Computed values

Formula & Space group & Theory & Result \\
\hline
hexagonal RbZnP & P6$_{3}$/mmc & PBEsol & unit cell volume 152.8 Å³; number of atoms in the cell 6 \\
monoclinic FeSeBr$_{7}$ & Pc & r2SCAN+U+rVV10 & unit-cell volume (Z = 2) 603.2 Å³ \\